Computed values

Calculations on the (101) facet of zinc aluminum silicide ZnAl2Si (P4/mmm) with r2SCAN+rVV10 yield a work function of 4.4 eV. Calculations on the (10-14) surface of Sb16Te3 (R-3m) (ending in Te over Sb) with r2SCAN+rVV10 yield a work function of 4.3 eV. Calculations on the (10-11) facet of W6Fe7 μ phase (half a layer of Fe termination above 2 Fe) with r2SCAN yield a work function of 4.3 eV. Calculations on the (211) facet of intermetallic LuRh (Pm-3m) with r2SCAN yield a work function of 3.3 eV.